Q: What does DFT-r2SCAN give for SnGe₉Si₂ (P-4m2)?
A: The cell volume (Z = 1) is 278.8 Å³.